Fe2Si8As3P5 [P1] | SevenNet-l3i5 (machine-learned potential) | conventional cell volume 302.4 Å³ | number of atoms in the cell 18
Al2GeO5 [C2/c] | HSE | cell volume V (32 atoms) 287.4 Å³
tetragonal TaNbPt8 intermetallic [P4/m] | GGA-PBEsol | unit cell volume (10 atoms) 153.4 Å³
rhombohedral V2GaN (vanadium gallium nitride) [R-3m] | r²SCAN | unit-cell volume (hexagonal axes) 140.8 Å³ | number of atoms in the cell 12 | volume per atom 11.73 Å³
orthorhombic MgZnO2 (magnesium zinc oxide) [Pmc2_1] | GGA-PBEsol | cell volume V 94.62 Å³ | number of formula units Z 2
rhombohedral Ba4IrO6 (barium iridium oxide) [R-3c] | r²SCAN | cell volume V (hexagonal axes, Z = 6) 1150 Å³
orthorhombic HfTi5CuTe2 (hafnium titanium copper telluride) [Amm2] | HSE | volume of the conventional unit cell (Z = 2) 324.3 Å³
hexagonal HgZn intermetallic [P-6m2] | GGA-PBE | unit cell volume 41.89 Å³ | number of formula units Z 1